Computed values

1. Pb₃Cr₃STe₅ (Cm): DFT-PBEsol (remark: another spin order may be lower) net moment 11.82 μB per formula unit
2. K₂Ni(H₂P₂O₇)₂·2H₂O (P1̄): r²SCAN+U net moment 2.00 μB per formula unit
3. rutile vanadium dioxide: optB86b-vdW+SOC net moment 1.00 μB per formula unit
4. Ga₃KGe (I4mm): r²SCAN+rVV10 net moment 0.00 μB per formula unit
5. BiSbTe₃ (R3m): r²SCAN+D4 net moment 0.00 μB per formula unit
6. Al₄SiC₂ (Pm): DFT-r2SCAN net moment 0.00 μB per formula unit
7. Ni₂FeCo₃ (P3m1): N12 (remark: another spin order may be lower) net moment 8.10 μB per formula unit
8. Fe2CoNi9 (P4/mmm): DFT-r2SCAN net moment 14.75 μB per formula unit
9. Mn3Co6Ge2As (P-3m1): DFT-r2SCAN net moment 16.01 μB per formula unit
10. cesium silver antimony bromide double perovskite (Fm3̄m): r²SCAN+rVV10 net moment 0.00 μB per formula unit
11. platinum cobaltate delafossite: r²SCAN+rVV10 net moment 0.00 μB per formula unit
12. Be₅Te₄Se (Imm2): r²SCAN+rVV10 net moment 0.00 μB per formula unit
13. LuTeF7 (Cmme): r²SCAN+D4 net moment 0.00 μB per formula unit
14. AlY₄La (P4/mmm): DFT-r2SCAN net moment 0.00 μB per formula unit
15. Li₄O₃ (P6₃mc): DFT-r2SCAN net moment 0.00 μB per formula unit
16. calcium disilicide (CaSi₂) (I4₁/amd): DFT-r2SCAN net moment 0.00 μB per formula unit